First-principles data

formula & symmetry & case & theory & remark & result & experiment \\
\hline
Sc2SbS & R-3m, rhombohedral & - & WC & - & density of electronic states g(E) within roughly 0.2 eV on either side of the Fermi level 0.488 states/eV per atom; average band velocity magnitude at E_F 4.557 10⁵ m/s & - \\
tetragonal perovskite lead titanate & - & -3.6% uniaxial strain along [100], other dimensions held & r2SCAN meta-GGA & - & calculated smallest valence-to-conduction band gap at the same k-point 2.994 eV & - \\
Sr6TiO8 & Fm-3m, cubic & Li(Sr) center & DD-RSH-CAM & further charges may be stable & (+1/-1) charge transition level above the VBM 2.25 eV; (+1/-1) charge transition level below the CBM 3.99 eV & - \\
Cs3AlS3 & P2_1/c, monoclinic & - & r2SCAN+rVV10 & - & average net Bader charge per Cs atom 0.79 e; average net Bader charge per Al atom 2.32 e; average net Bader charge per S atom -1.57 e & - \\
TaMoC & P4/nmm, tetragonal & - & PBEsol + spin-orbit coupling & - & plasma frequency ω_p 5.9 eV; v_F,rms 0.51 ×10⁶ m/s; N_↑(E_F) + N_↓(E_F) 0.63 per eV per atom; λ_ep 0.92; transport e-ph coupling strength (λ_tr) 0.99; phonon energy ħω where cumulative λ_tr(ω) reaches λ_tr/2 18 meV & - \\
cesium zirconate & Cmcm, orthorhombic & - & r2SCAN meta-GGA & - & ω_max 725 1/cm; highest LO phonon frequency at Γ 725 1/cm; mean phonon frequency 240 1/cm; θ_D (from mean phonon frequency) 461 K; max. phononic bandgap width 41 1/cm; zero-point vibrational energy 44.6 meV atom⁻¹ & - \\
KAuHfTe3 & P21/m & - & r2SCAN+rVV10 & - & electric field gradient V_zz at K 0.62 ×10²¹ V/m²; potassium electric field gradient (EFG) asymmetry parameter 0.74; magnitude of e²qQ/h at the K site 0.910 MHz; highest K NQR frequency 0.494 MHz; electric field gradient V_zz at Hf -11.1 ×10²¹ V/m² & - \\
CaLa6Zn2 & C2/m, monoclinic & - & r2SCAN meta-GGA & - & total magnetic moment per atom 0.05 Bohr magnetons per atom & - \\
trirutile zinc tantalate & - & (001) face, 9.2 Å film & HSE06 hybrid DFT & - & calculated band gap 4.60 eV & bulk ZnTa2O6 (Pbcn): band gap = 4.36 eV \\
AgHg2InSe2S2 & Pc & - & r2SCAN meta-GGA & - & relative energy E_rel (reference: Fmm2 ordering) -1.743 meV atom⁻¹ & - \\
SrAl2Se4 & Cccm, orthorhombic & Br(Se) center, site 8l at 0.24 0.92 0 & r2SCAN+rVV10 with HSE06 band edges & further charges may be stable & (+1/-1) charge transition level above the VBM 3.00 eV; (+1/-1) charge transition level below the CBM 1.09 eV & - \\
MgAu2Ga & P6_3/mmc, hexagonal & - & optB88-vdW & - & density of electronic states g(E) within roughly 0.4 eV on either side of the Fermi level 0.227 states/eV per atom & - \\